Computed values

Bi2UO6 (bismuth uranate) in Pca2_1, no. 29 was studied in DFT-r2SCAN, where its conventional cell volume (36 atoms) equals 551.9 Å³.

TlSbS2 (thallium antimony sulfide) in Pm, no. 6 was studied in rev-vdW-DF2, where its unit cell volume (4 atoms) equals 108.8 Å³.

Zn2ZrO4 in P4_122, no. 91 was studied in DFT-r2SCAN, where its cell volume equals 331.0 Å³ and its number of atoms in the cell equals 28.

D019 Co3Pt in P63/mmc was studied in DFT-PBEsol, where its volume of the conventional unit cell equals 93.60 Å³ and its number of atoms in the cell equals 8.